DFT results

Q: What does r²SCAN+U shifted to the HSE06 gap give for MgMnV5O12 (magnesium manganese vanadium oxide) (P1, no. 1)?
A: The calculated absorption onset relative to the band gap is 0.07 eV, the direct absorption onset at α = 10 μm⁻¹ is 1.97 eV, the coefficient of direct absorption for 589 nm light is 9.3 per μm and the ideal solar conversion efficiency of a 0.5 micron thick PV cell without phonon-assisted absorption is 24.5 %.

Task: estimate the r²SCAN shifted to the HSE06 gap result for TlPbGaF6 (thallium lead gallium fluoride) (P312, no. 149).
Answer: ordinary-ray index of refraction at a wavelength of 589 nm 1.66 and c-axis refractive index at 589 nm 1.63

Task: estimate the DFT (r2SCAN) result for a N_O-Li_i pair in wurtzite ZnO (P6_3mc, no. 186) (remark: N_O–Li_i(+4) may not be converged; the host may rearrange around N_O(+3)).
Answer: binding energy for (N_O–Li_i)^4+ formed from N_O^3+ + Li_i^1+ (positive means attraction) -0.98 eV

Q: What does DFT (r2SCAN) give for Sc2Ni2Cu intermetallic (Immm, no. 71)?
A: The interband contribution to ε2 at 3 eV is 13 and the interband contribution to ε2 at 5 eV is 6.7.

Q: What does r²SCAN+rVV10 shifted to the HSE06 gap give for Cs2PbZnCl6 (cesium lead zinc chloride) (Fm-3m, no. 225)?
A: The refractive index n (λ → ∞) is 1.89, the high-frequency dielectric constant ε∞ is 3.56, the refractive index at a wavelength of 589 nm is 1.94, the Abbe number (νd) is 22, the direct absorption onset at α = 1 μm⁻¹ is 4.38 eV and the calculated absorption onset relative to the band gap is 0.84 eV.

Task: estimate the r²SCAN+U+rVV10 result for HfTiI6 (hafnium titanium iodide) (C2/m, no. 12).
Answer: Weiss temperature -169 K

Task: estimate the DFT (r2SCAN) result for YFe2GeSi (I4mm, no. 107) (biaxially strained by -0.75% in the (001) plane) (remark: doubtful: it relaxed to a cell whose proportions differ from the given one's by over 8%).
Answer: atomic volume 16.0 Å3/atom

Q: What does r²SCAN+rVV10 give for TiTeS (P3m1, no. 156)?
A: The number of electrons in occupied 3p states per S atom is 4.6 and the occupied S 3p band centre relative to EF is -3.98 eV.

Task: estimate the DFT (r2SCAN) result for Zr2Ni9In intermetallic (P4/mmm, no. 123).
Answer: Zr-4d N(EF) per eV per Zr atom 0.15, Ni-3d N(EF) per eV per Ni atom 0.53, In-5s N(EF) per eV per In atom 0.037 and In-5p N(EF) per eV per In atom 0.092

Task: estimate the r²SCAN+U result for MgCo3O6 (magnesium cobalt oxide) (C2, no. 5).
Answer: closest Co–O contact distance 1.86 Å and closest Mg–O contact distance 2.10 Å

Q: What does optPBE-vdW give for Ni5CuAl4 intermetallic (P4/mmm, no. 123) (remark: doubtful: it includes the strain energy of another functional's geometry)?
A: The E_f is -0.52 eV atom⁻¹.

Q: What does DFT (LDA) give for Yb (Fm-3m, no. 225)?
A: The speed of sound for longitudinal waves is 1.93 km s⁻¹, the transverse elastic wave velocity is 0.979 km s⁻¹ and the Debye temperature θD is 80.4 K.
In the lab, Yb (fcc, Fm-3m) shows a longitudinal speed of sound of 1820 m/s, or 1.82 km/s. In the lab, Yb (phase not stated) shows a Debye temperature of 118 K (low-temperature limit).

Q: What does hybrid DFT (HSE06) give for Sr4Zn intermetallic (Pm-3m, no. 221) (using the Sr4Ag cell parameters) (remark: doubtful)?
A: The DOS within ~0.2 eV of EF is 1.400 states/eV per atom.

Q: What does r²SCAN+rVV10 give for the (001) surface of Bi4TeS5 (C2/m, no. 12)?
A: The surface χ (semilocal DFT) is 5.07 eV and the depth of the valence band maximum below the vacuum level in semilocal DFT is 5.90 eV.

Task: estimate the DFT (r2SCAN) result for BaCaSn3 (Cmcm).
Answer: electric field gradient Vzz at Ba -4.99 ×10²¹ V/m², asymmetry parameter of the electric field gradient at Ba 0.03, abs(CQ) for Ba 28.5 MHz, highest nuclear quadrupole resonance frequency of barium 14.2 MHz, electric field gradient Vzz at Ca 0.05 ×10²¹ V/m² and asymmetry parameter of the electric field gradient at Ca 0.99

Q: What does DFT (r2SCAN) give for K2Zr(BO3)2 (R-3m, no. 166) (at T = 600 K)?
A: The cubic-to-harmonic force ratio in percent at classical thermal displacements is 21, the four-phonon share of heat-carrying phonon scattering in per cent is 39 and the 100 × κC/(κP + κC) is 29.